DFT (PBEsol) predicts that Pt$_5$Al$_3$ (No. 55) has a bulk modulus of 225 GPa.